SrLaCoO4 (I4mm), at 600 K / r2SCAN+U / third-order force as a percentage of the second-order force for classical thermal displacements: 21 / percentage contribution of four-phonon processes to the scattering of heat-carrying phonons: 10 / percentage of lattice thermal conductivity from wave-like tunnelling: 13
CdSiN₂ (I-42d, No. 122) / optB88-vdW / volume: 12.1 Å³ per atom
Ba₂CuF₆ (Cmce, No. 64) / r²SCAN / first-neighbor distance r(Cu–F): 1.88 Å / first-neighbor distance r(Ba–F): 2.60 Å
La₈Co₃Au₂ (C2/m, No. 12) / r²SCAN / formation energy from the elements: -0.21 eV per atom
K₂La₂O(BO₃)₂ (P2₁/c, No. 14) / r²SCAN / average atomic basin volume of potassium from Bader analysis: 18.4 Å3 / average atomic basin volume of lanthanum from Bader analysis: 18.1 Å3 / average atomic basin volume of boron from Bader analysis: 1.7 Å3 / average atomic basin volume of oxygen from Bader analysis: 15.4 Å3
RbNa2BO3 (Pmmn), Be on B's site, in the growth that favours it most / r2SCAN with HSE06 band edges (remark: further charges may be stable) / defect formation energy at mid-gap: -0.25 eV
GeSiO4 (P-421m), +0.8% biaxial strain in the (001) plane / GGA-PBEsol / volume: 8.8 Å³ per atom
Sr₃InGe₃ (C2/m, No. 12) / r²SCAN / 4p-projected electron count per Ge site in the occupied bands: 3.5 / normalized first moment of the occupied Ge 4p projected density of states about EF: -2.28 eV
Bi2NiO6 (P42/mnm), temperature: 300 / Boltzmann equation in the hybrid HSE06 (remark: without scattering by spins) / mean phonon thermal conductivity at room temperature from Boltzmann transport with the HSE06 hybrid functional: 12.45 W m⁻¹ K⁻¹ / lowest directional lattice thermal conductivity at room temperature from the Boltzmann transport equation with HSE06: 11.99 W m⁻¹ K⁻¹ / κL anisotropy (max/min) at room temperature from the HSE06 phonon BTE: 1.12
Nb₂VMo₂ReAl₂ (C2, No. 5) / r²SCAN / modulus of rigidity (G): 114 GPa / modulus of elasticity in tension: 291 GPa
Rh/Si(001) interface / r2SCAN with HSE06 band edges / Schottky barrier height for electrons: 0.58 eV / Schottky barrier height for holes: 0.54 eV [experimental value: Rh on Si: Schottky barrier for electrons 0.72 eV (300 K, n-type)]
TiTa2S6 (C2/m) / r2SCAN+rVV10 / average atomic basin volume of titanium from Bader analysis: 8.8 Å3 / average atomic basin volume of tantalum from Bader analysis: 12.0 Å3 / average atomic basin volume of sulfur from Bader analysis: 24.3 Å3